Calculated properties

Q: What does DFT-PBE give for TiNb$_{2}$Ga [P4$_{2}$/mmc, tetragonal]?
A: The density is 7.38 g/cc, the ΔE vs. competing phases is 55 meV per atom, the atomisation energy per atom is 5.70 eV atom⁻¹ and the DOS at E$_{F}$ is 1.28 per eV per atom.

Task: estimate the DFT-PBE result for NaCu2P2 [I4/mmm].
Answer: density 4.59 g/cc, ΔE vs. competing phases -66 meV per atom, atomisation energy per atom 3.32 eV atom⁻¹ and DOS at E$_{F}$ 0.22 per eV per atom

Task: estimate the DFT-r2SCAN result for RuIrZn2 [R-3m].
Answer: density 12.74 g/cc, atomisation energy per atom 4.17 eV atom⁻¹ and DOS at E$_{F}$ 0.36 per eV per atom

Task: estimate the DFT-r2SCAN result for RaCO$_{3}$ [P6$_{3}$mc, hexagonal].
Answer: density 5.79 g/cc, ΔE vs. competing phases 13 meV per atom and atomisation energy per atom 5.89 eV atom⁻¹

Task: estimate the DFT-r2SCAN result for YSbS [P4/nmm].
Answer: density 5.61 g/cc, ΔE vs. competing phases 47 meV per atom, atomisation energy per atom 4.81 eV atom⁻¹ and DOS at E$_{F}$ 0.07 per eV per atom

Task: estimate the r²SCAN+D4 result for Sb$_{2}$AsS$_{2}$ [C2/m, monoclinic].
Answer: density 5.15 g/cc and ΔE vs. competing phases -8 meV per atom
As measured, Sb2AsS2 (C2/m) has a density of 5.21 g/cm³ (pääkkönenite, calculated from X-ray cell).

Task: estimate the DFT-r2SCAN result for Mg$_{2}$TaN$_{3}$ [Immm, orthorhombic].
Answer: density 7.31 g/cc, ΔE vs. competing phases 25 meV per atom and atomisation energy per atom 5.59 eV atom⁻¹

Q: What does DFT-r2SCAN give for Cr(IO$_{3}$)$_{3}$ [P6$_{3}$, hexagonal]?
A: The density is 5.01 g/cc, the ΔE vs. competing phases is -26 meV per atom and the atomisation energy per atom is 3.22 eV atom⁻¹.

Q: What does r²SCAN+rVV10 give for LiGeBr$_{3}$ [R$\bar{3}$, rhombohedral]?
A: The density is 4.00 g/cc, the ΔE vs. competing phases is 34 meV per atom and the atomisation energy per atom is 3.02 eV atom⁻¹.

Q: What does DFT-r2SCAN give for ScZrN$_{2}$ [I4$_{1}$/amd, tetragonal]?
A: The density is 5.83 g/cc, the ΔE vs. competing phases is -5 meV per atom, the atomisation energy per atom is 6.93 eV atom⁻¹ and the DOS at E$_{F}$ is 0.24 per eV per atom.

Task: estimate the DFT-r2SCAN result for KInSiS4 [I-4].
Answer: density 2.54 g/cc and atomisation energy per atom 3.79 eV atom⁻¹

Task: estimate the DFT-PBEsol result for GePdSi [P4/nmm, tetragonal].
Answer: density 7.154 g/cc, average nearest-neighbor distance ⟨d$_{NN}$⟩ 2.534 Å, cell parameter a 3.381 Å, c lattice constant 8.414 Å and average distance from the Ge site to its 9 nearest neighbors 2.747 Å

Q: What does DFT-r2SCAN give for CoVO$_{3}$ [P$\bar{1}$, triclinic]?
A: The density is 5.31 g/cc.

Q: What does DFT-r2SCAN give for Si$_{12}$O$_{23}$ [P1, triclinic]?
A: The density is 2.63 g/cc, the ΔE vs. competing phases is 29 meV per atom and the atomisation energy per atom is 6.42 eV atom⁻¹.

Task: estimate the r²SCAN+U result for CoSnF$_{7}$ [Cmcm, orthorhombic].
Answer: density 4.29 g/cc and ΔE vs. competing phases 1 meV per atom

Task: estimate the DFT-r2SCAN result for AlB2-type YbB$_{2}$.
Answer: density 9.32 g/cc, ΔE vs. competing phases 14 meV per atom, atomisation energy per atom 5.30 eV atom⁻¹ and DOS at E$_{F}$ 1.57 per eV per atom
When it is measured, the density is 9.47 g/cm³ (hexagonal, theoretical (X-ray) density).

Task: estimate the DFT-r2SCAN result for BaCu$_{4}$S$_{3}$ [Cmcm, orthorhombic].
Answer: density 5.84 g/cc and atomisation energy per atom 4.07 eV atom⁻¹

Task: estimate the DFT-PBEsol result for Cu$_{3}$Sn [Pm$\bar{3}$m, cubic].
Answer: density 9.273 g/cc, average nearest-neighbor distance ⟨d$_{NN}$⟩ 2.696 Å, cell parameter a 3.812 Å and average distance from the Cu site to its 12 nearest neighbors 2.696 Å
When Cu3Sn (orthorhombic Cu3Ti type, Pmmn) is measured, the density is 8.9 g/cm³.

Q: What does DFT-r2SCAN give for Li$_{2}$PdF$_{4}$ [I4/mmm, tetragonal]?
A: The density is 4.21 g/cc, the ΔE vs. competing phases is 83 meV per atom and the atomisation energy per atom is 3.87 eV atom⁻¹.

Q: What does DFT-r2SCAN give for K$_{2}$MgGeF$_{6}$ [Fm$\bar{3}$m, cubic]?
A: The density is 3.27 g/cc, the ΔE vs. competing phases is 162 meV per atom and the atomisation energy per atom is 4.23 eV atom⁻¹.

Q: What does r²SCAN+D4 give for BiSb [Pnma] (no spin)?
A: The density is 8.29 g/cc and the DOS at E$_{F}$ is 0.033 per eV per atom.
Experimentally, BiSb (R-3m) has a density of 8.392 g/cm³ (284.15 K, specific gravity of Bi-Sb alloy).

Q: What does r²SCAN+D4 give for Ga$_{3}$GeS$_{3}$ [R$\bar{3}$m, rhombohedral]?
A: The density is 4.09 g/cc and the ΔE vs. competing phases is 34 meV per atom.

Task: estimate the r²SCAN+rVV10 result for Hg$_{2}$UO$_{4}$ [C2/m, monoclinic].
Answer: density 11.03 g/cc, ΔE vs. competing phases 7 meV per atom and atomisation energy per atom 4.69 eV atom⁻¹

Task: estimate the r²SCAN+U result for VO2(M1) [P21/c].
Answer: density 4.65 g/cc and ΔE vs. competing phases -9 meV per atom
Measurements on it find a density of 4.68 g/cm³.